* Sn4CGe3 (space group P-4m2, tetragonal): hybrid DFT (HSE06) cell volume (Z = 1) 200.5 Å³
* zirconium monotelluride (space group P6_3mc, hexagonal): PET-OMAD-S (machine-learned potential) cell volume 108.2 Å³, number of formula units Z 2
* TcIrSrO6 (space group P-31c, trigonal): DFT (r2SCAN) cell volume (Z = 2) 250.0 Å³, volume per atom 13.89 Å³
* Bi3Zn3MgK (space group R3m, rhombohedral): DFT-PBEsol cell volume (hexagonal axes, Z = 3) 689.7 Å³
* AlAgLi2 (space group F-43m, cubic): DFT (r2SCAN) cell volume (16 atoms) 246.7 Å³, volume per atom 15.42 Å³
* AlTlCu2Se3S (space group P1, triclinic): HSEsol cell volume 176.8 Å³, number of atoms in the cell 8
* Ca3Ga3N5 (space group P-1): DFT (r2SCAN) cell volume (Z = 2) 303.6 Å³, volume per atom 13.80 Å³
* diantimony tritelluride (space group R-3m, rhombohedral): DFT (LDA) cell volume (hexagonal axes) 464.1 Å³, number of atoms in the cell 15, volume per atom 30.94 Å³
* Tl2PdCl6 (space group Fm-3m, cubic): r2SCAN+SOC cell volume (36 atoms) 942.7 Å³
* Sc2Ni2GaSi (space group C2/m): DFT (r2SCAN) cell volume (Z = 2) 173.9 Å³
* Cu4AgHf (space group F-43m, cubic): DFT-PBEsol cell volume (Z = 4) 323.7 Å³, volume per atom 13.49 Å³
* GeSn2Te3 (space group C2/m, monoclinic): DFT-PBEsol cell volume (Z = 2) 350.6 Å³